{"compound": "Rb₅DyO₄", "space_group": "Pmmn, #59", "method": "a learned potential, on slabs that it relaxed and DFT didn't", "average surface energy of the equilibrium crystal shape from slabs relaxed with a machine-learned potential rather than DFT [J/m²]": 0.37, "relative area of the predominant {hkl} family on the equilibrium crystal shape (ECS), from MLIP-optimized slabs without DFT reoptimization [%]": 41, "flatness of the Wulff polyhedron based on surface slabs relaxed only with a machine-learned force field": 1.4, "elongation of the Wulff construction from slabs optimized with a machine learning interatomic potential but not with DFT": 1.03, "ECS sphericity from MLFF-relaxed slabs without DFT relaxation": 0.891}